Computed values

RuCu$_4$ [I4/mmm, no. 139]
functional: PBEsol
unit-cell volume (10 atoms): 118.1 Å³

KMgSbCl$_6$ [P312, no. 149]
functional: PET-MAD-S 1.6 (machine-learned potential)
conventional cell volume (Z = 1): 267.4 Å³